ZrNb₂C₂ (space group #166), in the TaNb₂C₂ lattice by PBEsol+DMFT → Sommerfeld parameter γ 3.145 mJ/(mol K²)
Co₆Ga₄Sn₃Ge (space group #5) by PBEsol+DMFT → Sommerfeld parameter γ 42.01 mJ/(mol K²)